YAl₇N₈ in P4/mmm, #123
functional: PBEsol
unit cell volume (16 atoms): 149.4 Å³

Li₆PAs in P6̄m2, #187
functional: PET-MAD-S 1.6 (machine-learned potential)
unit cell volume: 122.4 Å³
number of formula units Z: 1
volume per atom: 15.30 Å³

ZrSi₃C₄ in P4̄m2, #115
functional: r²SCAN
unit cell volume: 93.97 Å³
number of atoms in the cell: 8

WMo₁₁ in Immm, #71
functional: EAM (force field)
unit cell volume (24 atoms): 376.1 Å³

In3Ga3NPSb4 in Pmm2
functional: PBEsol
unit cell volume: 314.0 Å³
number of atoms in the cell: 12

Mg2ZnN2 in I4/mmm
functional: PET-MAD-S 1.6 (machine-learned potential)
unit cell volume: 118.6 Å³
number of atoms in the cell: 10

Ta₂NiGa₃ in P6₃/mmc, #194
functional: r²SCAN
unit cell volume (Z = 2): 172.4 Å³
volume per atom: 14.37 Å³

AlCu in P6/mmm, #191
functional: PBEsol
unit cell volume (6 atoms): 88.78 Å³
volume per atom: 14.80 Å³

Cs₃Mg₃Br₇Cl₂ in C2/m, #12
functional: SevenNet-0 (machine-learned potential)
unit cell volume: 992.6 Å³
number of formula units Z: 2

Cu2NbVO6 in R3
functional: SevenNet-l3i5+D3(BJ) (machine-learned potential)
unit cell volume (hexagonal axes, 30 atoms): 319.7 Å³
volume per atom: 10.66 Å³

Ag₃Pd₅ in Imm2, #44
functional: r²SCAN
unit cell volume (Z = 2): 251.8 Å³

ordered Sc₃Hf₀.₅Zr₀.₅O in Cm, #8
functional: PBEsol
unit cell volume (20 atoms): 366.9 Å³

Li₇Pb₅ in P4/mmm, #123
functional: r²SCAN
unit cell volume: 253.7 Å³
number of formula units Z: 1

CuSbTe in Pbcn, #60
functional: r²SCAN
unit cell volume: 2048 Å³
number of formula units Z: 24

Sr₂TiNbO₆ in P4/mmm, #123
functional: PET-OMat-S (machine-learned potential)
unit cell volume: 130.2 Å³
number of atoms in the cell: 10
volume per atom: 13.02 Å³

Li₂HfTeO₆ in R3, #146
functional: r²SCAN
unit cell volume (hexagonal axes): 318.0 Å³
number of atoms in the cell: 30

ordered MgTe₀.₂₅Se₀.₇₅ in Pm3̄m, #221
functional: r2SCAN+rVV10
unit cell volume (8 atoms): 174.6 Å³

GaAl₂AsSb₂ in Imm2, #44
functional: PBEsol
unit cell volume: 323.2 Å³
number of atoms in the cell: 12

Hf₃Al₇ in C2/m, #12
functional: r²SCAN
unit cell volume (20 atoms): 345.0 Å³
volume per atom: 17.25 Å³

PtIn2 in Fm-3m
functional: r²SCAN
unit cell volume (Z = 4): 262.7 Å³

Cu₂AgSb in P4/mmm, #123
functional: r²SCAN
unit cell volume: 64.41 Å³
number of atoms in the cell: 4

ordered BiTeSe₀.₅S₀.₅ in P1̄, #2
functional: rev-vdW-DF2
unit cell volume: 384.0 Å³
number of atoms in the cell: 12

Nb₁₁MnSi₂₄ in C222, #21
functional: PBEsol
unit cell volume: 1019 Å³
number of atoms in the cell: 72

AuAlO2 in R-3m
functional: r²SCAN
unit cell volume (hexagonal axes): 133.4 Å³
number of formula units Z: 3
volume per atom: 11.12 Å³